According to r2SCAN meta-GGA, Sr3Ga2O6 (space group I4/mmm) has a cell volume V (22 atoms) of 299.1 Å³.
At the r2SCAN meta-GGA level, SrPbC4N4S4 (space group C2) shows a cell volume V (Z = 2) of 534.2 Å³.
According to DFT (PBE), Cu5In4S9 (space group C2) has a cell volume V of 768.6 Å³ and a number of atoms in the cell of 36.
At the r2SCAN meta-GGA level, CdSnSTe (space group I-4m2) shows a cell volume V of 420.8 Å³ and a number of atoms in the cell of 16.
At the PET-OMAD-S (machine-learned potential) level, rock-salt indium nitride shows a cell volume V of 100.6 Å³ and a number of formula units Z of 4.
According to PET-OMat-S (machine-learned potential), EuAg5 (space group P6/mmm) has a cell volume V (Z = 1) of 131.3 Å³ and a volume per atom of 21.88 Å³.
According to HSE06 hybrid DFT, Y3PdAg2 (space group P4/mmm) has a cell volume V (Z = 1) of 140.1 Å³.
According to DFT (PBEsol), Fe3Ni (space group Cmmm) has a cell volume V of 88.21 Å³, a number of formula units Z of 2 and a volume per atom of 11.03 Å³.